Calculated properties

InRhTiO5 (Pna21); r2SCAN+U; net moment 0.00 μB/formula unit
Ni₂In₂O₇ (#227); r2SCAN; net magnetic moment per f.u. 0.00 μB
SrSn3S4 (Pm); HSEsol; total spin moment 0.00 μB/formula unit
Nd₂ZnSi₃ (#191); r2SCAN (remark: 4f moments left out); total magnetic moment per formula unit 0.00 μB